Calculated properties

## FeTe [Cmme]
r2SCAN results
magnetic moment: 0.00 μB/atom

## Ba2GaTaO6 [R-3m]
r2SCAN shifted to the HSE06 gap results
onset of direct absorption at 1 per μm: 5.66 eV
computed onset above band gap: 0.33 eV
onset of direct absorption at 10 per μm: 6.03 eV
direct absorption at 589 nm: 0.00 per μm
efficiency of an ideal solar cell 0.5 μm thick by direct absorption: 0.0 %

## ordered CuIn0.5Al0.5O2 [C2/m], neutral vacant aluminum site (Va_Al), 32-atom cell
PBEsol+DMFT results
largest lasting moment of a d shell in the paramagnet: 0.006 μB
largest instantaneous moment of a d shell: 0.337 μB

## ZnAl3ZrN5 [R3m]
r2SCAN results
magnetic moment: 0.00 μB/atom

## Ba2SrSi6 [P6/mmm]
r2SCAN results
interband ε2 (0.5 eV): 31
interband ε2 (0.75 eV): 43
interband ε2 (1 eV): 31
interband ε2 (1.25 eV): 12
interband ε2 (1.5 eV): 8.2
interband ε2 (2 eV): 3.9

## ScTeBr [Pmmn]
r2SCAN+rVV10 results
hole density of states mass: 0.97 m_e
effective density of valence states at 300 K: 2.4e+19 per cm³
distance to the next valence band: 0.67 eV

## TlBaZnBr5 [C2/c]
r2SCAN+rVV10 results
energy above hull: 99 meV/atom
cohesive energy: 3.20 eV/atom
density: 4.45 g/cm³
formation energy with spin-orbit coupling: -1.461 eV/atom

## Ni3O4 [C2/m]
r2SCAN+U results
bulk modulus: 164 GPa

## KSr2AcS4 [P2/m]
r2SCAN+rVV10 results
energy above hull: 41 meV/atom
cohesive energy: 4.92 eV/atom
density: 4.16 g/cm³
formation energy with spin-orbit coupling: -2.298 eV/atom

## needle-like SrHfSe3
r2SCAN+rVV10 results
energy above hull: 25 meV/atom
cohesive energy: 5.20 eV/atom
density: 6.41 g/cm³
formation energy with spin-orbit coupling: -1.855 eV/atom

## Mg2BiH [Pnma]
r2SCAN results
energy above hull: 30 meV/atom
cohesive energy: 2.28 eV/atom
density: 5.34 g/cm³
formation energy with spin-orbit coupling: -0.252 eV/atom

## CoGa14AlO24 [P1]
r2SCAN results
density: 5.82 g/cm³
energy above competing phases: 9 meV/atom
cohesive energy: 5.01 eV/atom